Calculated properties

r²SCAN+U+rVV10 run on Cs2GaTiI6 in Immm finished: m_h* (∥ b) = 0.62 m₀, m*_h,a = 0.65 m₀, m_h* along c = 0.70 m₀
GGA-PBEsol run on Li2Ca2Br5Cl in P1, no. 1 finished: heat of formation = -2.01 eV atom⁻¹
r²SCAN+rVV10 run on Sr4SbNTe in Cmcm finished: ΔE_hull = 26 meV/atom, cohesive energy = 3.95 eV atom⁻¹, density ρ = 4.71 g/cm3, heat of formation with spin-orbit effects included = -1.390 eV atom⁻¹
r2SCAN meta-GGA run on Y2As4O9 in P-1 finished: C44 = 26.7 GPa, C55 = 19.1 GPa, C66 = 39.4 GPa, C14 = -2.7 GPa, C15 = 0.8 GPa, C16 = -5.2 GPa
r2SCAN meta-GGA run on La6Ge2SeS3 in C2, no. 5 finished: DOS near E_F (about ±0.4 eV) = 0.346 states/eV per atom, maximum zone-centre phonon frequency ω_max of the modelled cell = 230.5 cm⁻¹, mixing energy relative to La3GeSe2 and La3GeS2 in the Immm structure = 2.758 meV/atom
r²SCAN+U run on BaMn(BO3)2 in R-3 finished: root-mean-square displacement of Ba along one axis at 298 K = 0.089 Å, root-mean-square displacement of Mn along one axis at 298 K = 0.064 Å, root-mean-square displacement of B along one axis at 298 K = 0.073 Å, root-mean-square displacement of O along one axis at 298 K = 0.089 Å
r²SCAN with HSE06 band edges run on B-Ta2O5, S_O, 8f site at (0.11, 0.45, 0.97) (remark: further charges may be stable) finished: PL band width W(300 K) for electron capture by the +1 state = 0.62 eV
r2SCAN meta-GGA run on marcasite-type RuN2 (110) surface, outermost layer N, subsurface N and, on the other side, outermost layer N, subsurface 2 Ru finished: mean surface energy γ = 1.38 J/m2, directionally averaged mean tensile surface stress f = -1.0 N/m
r2SCAN meta-GGA run on LaPtCuGe2 in I-4m2, no. 119 finished: DOS(E_F) = 0.36 per eV per atom
PET-OMAD-S+D3(BJ) (machine-learned potential) run on pyrochlore Lu2Ti2O7 in Fd-3m, +0.5% uniaxial strain along [001] finished: V/N = 11.2 Å3/atom
r²SCAN+rVV10 run on AgIrBr4 in C2/m, no. 12 finished: m_e* along b = 0.50 m₀, effective electron mass in the a direction = 3.2 m₀, m_e* (⊥ ab) = 28 m₀
r²SCAN+U run on α-VO(TeO3) finished: ΔE_hull = 0.0 meV/atom, density ρ = 5.23 g/cm3, heat of formation with spin-orbit effects included = -1.829 eV atom⁻¹
r2SCAN meta-GGA run on MoBO3 in R-3c, no. 167, temperature: 300 finished: τ_4ph⁻¹/τ_tot⁻¹ for heat-carrying modes (r2SCAN-BTE, T = 300 K) = 3.2 %, mean free path above which phonons carry half of the heat at room temperature (Boltzmann transport, r²SCAN) = 79.7 nm
r²SCAN+rVV10 with HSE06 band edges run on CsCdAsSe3 in P21/c, no. 14, V_As, Δμ at the growth limit of lowest defect ΔH_f (remark: further charges may be stable) finished: defect formation energy ΔH_D,q (q = +2, E_F = E_V) = 0.48 eV, defect formation energy ΔH_D,q (q = +1, E_F = E_V) = 0.16 eV, defect formation energy ΔH_D,q (q = 0, E_F = E_V) = 1.46 eV, defect formation energy ΔH_D,q (q = -1, E_F = E_V) = 2.29 eV, defect formation energy ΔH_D,q (q = -2, E_F = E_V) = 4.62 eV, defect formation energy ΔH_D,q (q = -3, E_F = E_V) = 6.81 eV
HSE06 hybrid DFT run on Zr2WTi2C5 in R-3m, no. 166, P = 4 GPa finished: calculated energy band gap = 0.00 eV
r²SCAN+U run on 9R-BaMnO3 finished: C11 = 220 GPa, C12 = 73.1 GPa, C13 = 50.0 GPa, C33 = 274 GPa, C44 = 49.4 GPa, C14 = 2.3 GPa